rhombohedral Nb4Pd7Mo8Se8S16 in #160, (0001) surface plane, slab: large / BEEF-vdW, on RPBE's structures / adsorption energy of O by BEEF-vdW 2.54 eV / adsorption energy of OOH by BEEF-vdW 3.79 eV / adsorption energy of O less that of OOH by BEEF-vdW -1.25 eV